MnNiRhIn(110) (space group F4̄3m, no. 216) by r2SCAN -> work function 4.51 eV
Pd₈In₂Se(100) (space group P4/mmm, no. 123), Pd₅Se termination above Pd₃In₂ by r2SCAN -> work function 4.80 eV
TiW(010) (space group Pmmn, no. 59), TiW termination above TiW by r2SCAN -> work function 3.62 eV